Calculations on Fe2RhI8 (Cm, No. 8) with r²SCAN+U+rVV10 yield a net spin moment of 0.00 μ_B/atom. Calculations on C15 PuNi2 (Fd-3m) with PBEsol+SOC yield a net spin moment of 1.51 μ_B/atom.